HTeY (space group P6_3/mmc, No. 194) / optPBE-vdW / volume: 20.0 Å³/atom
P4Sr3Zn2 (space group C2/m, No. 12) / HSE06 with spin–orbit coupling / undoped conductivity over relaxation time (300 K): 0.015 ×10¹⁸ per Ω m s / undoped conductivity over relaxation time (600 K): 0.49 ×10¹⁸ per Ω m s / undoped conductivity over relaxation time (900 K): 1.9 ×10¹⁸ per Ω m s